Computed values

formula & symmetry & method & result \\
\hline
Zn$_{16}$S$_{15}$Cl & I$\bar{4}$3m & r²SCAN & unit-cell volume 1283 Å³; number of formula units Z 2 \\
Zn4Te3S & Amm2 & HSE06 & cell volume (16 atoms) 445.6 Å³; volume per atom 27.85 Å³ \\
Ge$_3$Cl$_2$Br$_4$ & P$\bar{3}$m1 & LDA & cell volume 237.6 Å³; number of atoms in the cell 9 \\
Y$_2$FeIr$_5$B$_2$ & P4/mbm & r²SCAN & unit cell volume 285.6 Å³; number of formula units Z 2; volume per atom 14.28 Å³ \\
HfSn2S5Se & Cm & r²SCAN+D3(BJ) & unit cell volume (Z = 2) 423.4 Å³ \\
PdIrGeSi & P4mm & HSE06 & cell volume (Z = 1) 59.54 Å³ \\
GeSn3Zn2O6 & P4mm & rev-vdW-DF2 & cell volume 203.9 Å³; number of formula units Z 1 \\
Ba$_2$CrCd$_2$Sb$_2$O$_2$ & I4/mmm & r²SCAN & conventional cell volume 413.3 Å³; number of formula units Z 2; volume per atom 22.96 Å³ \\